DFT results

When La2Ag3Al5 in #115 is calculated with r2SCAN, the L* is 84, the CIELAB red-green coordinate a* is -3, the yellowness (b*) is 4 and the chroma C* is 5.
We ran r2SCAN on PdPtAuAl in #99 and found that its electronic DOS at the Fermi energy is 0.28 per eV per atom.
When ordered La2Se0.75S2.25 in #6 is calculated with HSE06, the ΔE_f is -2.40 eV/atom.
When a neutral Va_Fe center in L10 iron palladium (Fe-rich) is calculated with r2SCAN, the unrelaxed formation energy E_f is 1.44 eV and the change in total magnetic moment is -3 μ_B.
When CmAtO5 in C2/c is calculated with r2SCAN, the average volume per atom is 15.6 Å³/atom.
When WRu4 in #87 is calculated with SevenNet-l3i5 (machine-learned potential), the modulus of rigidity (Hill average) is 85.54 GPa, the Hill-averaged Young's modulus is 233.9 GPa, the C11 is 384.0 GPa, the C12 is 233.8 GPa, the C13 is 263.1 GPa and the C33 is 351.4 GPa.
When Chevrel phase CaMo6Se8 is calculated with r2SCAN, the average Bader volume per Ca atom is 14.6 Å3, the average Bader volume per Mo atom is 14.2 Å3 and the average Bader volume per Se atom is 27.2 Å3.
We ran optB88-vdW on SrLiAs in #187 (remark: without LO-TO splitting) and found that its top zone-centre optical mode is 406 cm⁻¹.
When Ti_Hf–B_Si in hafnium(IV) silicate in #141 is calculated with r2SCAN, the lowest energy found relative to the nearest-neighbour configuration for defects 4.65 Å apart in charge state -1 is 0.14 eV.
When the B1 MgO(100)/B1 CdO(100) heterointerface is calculated with r²SCAN+rVV10 with HSE06 band edges, the band offset VBM(film) − VBM(substrate) is -0.633 eV and the band offset CBM(film) − CBM(substrate) is 5.18 eV.
We ran r²SCAN+rVV10 on C10H8CdCl2N2 in #15 and found that its modulus of rigidity (G) is 5.4 GPa, its Young's modulus (Y) is 14.5 GPa, its Poisson's ratio is 0.35, its ρ is 2.16 g/cm^3, its bulk modulus of elasticity is 14.4 GPa and its universal anisotropy index (5G_V/G_R + K_V/K_R − 6) is 6.0.
When a neutral Si_P center in Ca2Cu4Si3P in #99 (40-atom cell, from the pure elements) is calculated with r²SCAN+D4, the defect formation enthalpy ΔH_f is 0.86 eV.
When Pd2B in #58 is calculated with PBEsol, the Debye temperature from elastic constants is 324.3 K.
When CuTi2Si2 in #12 is calculated with PBEsol, the average volume per atom is 14.0 Å³/atom.
When ordered Sc0.25Ga0.5Al0.25N in #115 is calculated with optB88-vdW, the Debye temperature from elastic constants is 574.3 K.
We ran r2SCAN on Li2DyTmSe4 in #10 and found that its average Bader volume per Li atom is 4.1 Å3, its average Bader volume per Dy atom is 16.1 Å3, its average Bader volume per Tm atom is 15.0 Å3 and its average Bader volume per Se atom is 35.7 Å3.